Calculated properties

Crystal	Symmetry	Method	Result
ordered ZnS0.8Te0.2	#119	Stillinger-Weber (force field)	cell volume 433.6 Å³; number of atoms in the cell 20; volume per atom 21.68 Å³
Hf3Rh2Pd2	#12	DFT-r2SCAN	cell volume (Z = 2) 240.0 Å³
NiRhCo2	#166	DFT-PBEsol	cell volume (hexagonal axes, 12 atoms) 137.3 Å³
HfIn3	#139	PET-OMat-S (machine-learned potential)	cell volume 365.7 Å³; number of atoms in the cell 16
Cs2PdIClBr2	#6	DFT-r2SCAN	cell volume (7 atoms) 300.3 Å³
Zr3Ti3Ge2Sb	#189	MACE-MPA-0 (machine-learned potential)	cell volume (Z = 1) 169.3 Å³
Ag2InGaSe4	I-4	DFT-r2SCAN	cell volume 423.3 Å³; number of formula units Z 2
Fe2CoB2	Immm	DFT-PBEsol	cell volume (Z = 2) 83.50 Å³
Ta2WRu	#225	DFT-r2SCAN	cell volume (16 atoms) 259.5 Å³
SrGaSi	#47	DFT-r2SCAN	cell volume 143.3 Å³; number of formula units Z 2
YScO4	#8	DFT-HSE06	cell volume 139.9 Å³; number of formula units Z 2
Sc2CoIn	#123	DFT-HSE06	cell volume 78.08 Å³; number of atoms in the cell 4